First-principles data

Within Stillinger-Weber (force field), wurtzite HgTe (space group P63mc) is found to have a unit-cell volume (Z = 2) of 134.8 Å³.

Within DFT (r2SCAN), Co5Ir3 (space group C2/c) is found to have a cell volume of 392.0 Å³ and a number of atoms in the cell of 32.

Within GFN1-xTB (tight binding), α-dibismuth triselenide is found to have a cell volume (hexagonal axes, Z = 3) of 385.2 Å³ and a volume per atom of 25.68 Å³.

Within MACE-MPA-0 (machine-learned potential), Gd2O2Te (space group I4/mmm) is found to have a volume of the conventional unit cell (10 atoms) of 199.9 Å³.